DFT results

trigonal Ti₂WO₆(0001) surface in P3̄1m (terminated by half a layer of W over 3 O) was studied in DFT-r2SCAN, where its vacuum work function equals 4.75 eV.

Within DFT-r2SCAN, the (001) surface of Zr5PdGe2 in Cmcm is found to have a vacuum work function of 3.41 eV.

Within DFT-r2SCAN, trigonal Ho₃N₂(101̄2) surface in P3̄m1 is found to have a vacuum work function of 2.45 eV.

monoclinic HfMo₇(1 0 1̄) surface in C2/m was studied in DFT-r2SCAN, where its vacuum work function equals 4.46 eV.

The (0001) surface of Rh3Pd2 in R-3m was studied in RPBE, where its vacuum work function equals 4.86 eV.

Within DFT-r2SCAN, tetragonal ScHfAu₄(1 1 2) surface in P4/mmm is found to have a vacuum work function of 3.74 eV.

Within DFT-r2SCAN, Pt2Mo-type MoNi₂(0 5 1) surface in Immm (NSP calculation) is found to have a vacuum work function of 4.88 eV.

tetragonal Pt₂CuAl(1 1 1) surface in P4/mmm (terminated by Pt₂CuAl over Pt₂CuAl) was studied in DFT-r2SCAN, where its vacuum work function equals 5.09 eV.

tetragonal NbMo₇(1 0 1) surface in P4/mmm (terminated by half a layer of NbMo over 2 Mo) was studied in DFT-r2SCAN, where its vacuum work function equals 3.85 eV.

A (0001) slab of lithium (approximately 15 Å thick, with Ag on the outermost Li sites) was studied in r2SCAN+SOC, where its vacuum work function equals 3.89 eV.

The (431) surface of Fe9Ga in P4/m was studied in DFT-r2SCAN, where its vacuum work function equals 4.11 eV.

monoclinic Ca₂Fe₇O₁₁(1 1 1̄) surface in C2/m (terminated by CaFeO₂ over O) was studied in DFT-r2SCAN, where its vacuum work function equals 2.47 eV.

A free-standing 2D crystal of monoclinic HfZrTaS₆ in Cm (1 ML) was studied in HSE06+D3(BJ) (remark: doubtful), where its vacuum work function equals 5.24 eV.

Within DFT-r2SCAN, orthorhombic FeIr₂(0 0 1) surface in Cmcm (terminated by FeIr₂ over FeIr₂) is found to have a vacuum work function of 5.27 eV.

Within DFT-HSE06, rhombohedral Y₄RuCu₂Zn(112̄0) surface in R3̄m (slab thickness = 12.2 Å) is found to have a vacuum work function of 3.24 eV.

Within DFT-r2SCAN, orthorhombic YScNi₂Al(0 1 1) surface in Imm2 (terminated by Sc over Ni) is found to have a vacuum work function of 3.40 eV.